First-principles data

Task: estimate the HSE06+D3 result for Se2PtS6 (space group No. 12).
Answer: mean bond length at the Se site for 5-fold coordination 2.465 angstrom